Simulation summary

r²SCAN gives Sc2Co2Ge in Immm a unit-cell volume (10 atoms) of 157.5 Å³ and a volume per atom of 15.75 Å³. GGA-PBEsol predicts that Ga2NiCo4Ru in R-3m has a cell volume (hexagonal axes, Z = 3) of 277.4 Å³ and a volume per atom of 11.56 Å³. GGA-PBEsol predicts that Al3CoSc2 in P63/mmc has a conventional cell volume (12 atoms) of 194.7 Å³. BLYP gives VAlO4 in F-43m a unit-cell volume of 525.3 Å³, a number of formula units Z of 4 and a volume per atom of 21.89 Å³. r²SCAN predicts that In4Te3S in Fmm2 has a volume of the conventional unit cell of 1016 Å³ and a number of formula units Z of 4. r²SCAN gives Ga2TlF7 in I4/mmm a unit cell volume of 246.4 Å³, a number of formula units Z of 2 and a volume per atom of 12.32 Å³. PET-MAD-S 1.6 (machine-learned potential) predicts that InN in P-6m2 has a conventional cell volume of 26.16 Å³ and a number of atoms in the cell of 2. r²SCAN gives Al3GaN4 in P-4m2 a conventional cell volume of 85.26 Å³ and a number of formula units Z of 1.